Computed values

When Ga3PtY2 [Cm, #8] is calculated with r²SCAN, the density of states at the Fermi level with spin-orbit coupling is 0.38 per eV per atom.
When In4Pt3RhBa2 [P-4m2, #115] is calculated with r²SCAN, the unsigned on-site spin magnetic moment (Rh, w/ SOC) is 0.22 μB and the total spin moment (SOC included) is 0.29 μB per formula unit.
When a selenium vacancy defect (VSe) in GaZn2AgSe4 [I-42m, #121] (in the growth that favours it most) is calculated with r2SCAN with HSE06 band edges, the formation energy for EF in the middle of the band gap is 2.15 eV.
When CrTiGe [P-62m, #189] is calculated with r²SCAN, the plasma frequency ωp is 3.04 eV, the √⟨v_F²⟩ is 3.52 ×10⁵ m/s, the ρλ is 20.3 ×10⁻¹⁶ Ω m², the lowest free-carrier plasma energy is 1.29 eV, the largest principal value of ωp is 4.94 eV and the resistivity × MFP along the best axis is 8.19 ×10⁻¹⁶ Ω m².
We ran r2SCAN+rVV10 on Sr6TeSe3S2 [C2/m, #12] (at 600 K) and found that its median mean free path of heat carriers is 19 nm, its median group velocity vg of the heat carriers is 2.2 km s⁻¹ and its median lifetime of the phonons responsible for heat conduction is 8.4 ps.
We ran r2SCAN+rVV10 on CeAgRbBr6 [P-31c, #163] and found that its Vzz(Br) is -9.08 ×10²¹ V/m², its ηQ(Br) is 0.15, its modulus of the bromine nuclear quadrupole coupling e²Qq/h is 67.8 MHz and its highest NQR transition frequency for Br is 34.0 MHz.
When Gd5O4(SeO3)2Br3 [C2/m] is calculated with r²SCAN, the lattice vibrational free energy at 50 K is 51 meV per atom, the lattice vibrational free energy at 100 K is 48 meV per atom, the lattice vibrational free energy at 200 K is 32 meV per atom, the lattice vibrational free energy at 298 K is 8 meV per atom, the lattice vibrational free energy at 600 K is -106 meV per atom and the lattice vibrational free energy at 1000 K is -313 meV per atom.
When Mn3FeS4 [P-43m] is calculated with r²SCAN, the average spin moment per Mn atom including induced moments is 4.57 μB and the average spin moment per Fe atom including induced moments is 3.57 μB.